## arsenic monoselenide (P2_1/c)
r2SCAN+D3(BJ) results
d_min(As–first shell): 2.381 Å
maximum distance from As to its first-shell neighbors: 2.587 Å